First-principles data

At the PBEsol+DMFT level, monoclinic RhMnSi<sub>2</sub> in P2<sub>1</sub> (on the lattice of MnCoSi2) shows an electronic specific-heat coefficient γ of 7.580 mJ/(mol K²).